DFT results

DFT-PBEsol run on V₂FeRu (Pmma, No. 51), superlattice period 4 + 4 finished: average distance d_avg from Fe to the 8 nearest atoms = 2.480 Å
DFT-PBEsol run on KNaTiWN4 (I-4) finished: K_0 = 59 GPa
DFT-PBEsol run on PbZrF₆, (110) slab, thickness ≈ 9 Å, H substituted for the outermost F finished: separation of the outermost nuclei along the surface normal = 9.042 Å, distance from a substituted site to the nearest host atom in the film = 1.899 Å
hybrid DFT (HSE06) run on SrGa₂O(BO₃)₂ (R32, No. 155) finished: calculated electronic band gap = 5.71 eV
DD-RSH-CAM run on BaMoO4 (P21/m), O vacancy, site 2e at 0.8 0.25 0.79 (remark: further charges may be stable) finished: double donor level (+2/+1) above E_v = 4.58 eV, double donor level (+2/+1) below E_c = 2.98 eV, donor level (+1/0) above E_v = 6.19 eV, donor level (+1/0) below E_c = 1.38 eV
r2SCAN+rVV10 run on CsNaY₂In(O₂)F₉ (102) surface (Amm2, No. 38) finished: γ_surf = 0.68 J/m2
DFT (r2SCAN) run on Hf₃GeO (Cmcm, No. 63), under uniaxial strain of -1.2% in the [100] direction (remark: doubtful: the k-mesh, or the interpolation on it, may be too coarse) finished: density of states N(E) averaged over approximately E_F ± 0.2 eV = 0.267 states/eV per atom
DFT (r2SCAN) run on YFe₂Co (R3̄m, No. 166) finished: electronic DOS at the Fermi energy = 0.46 per eV per atom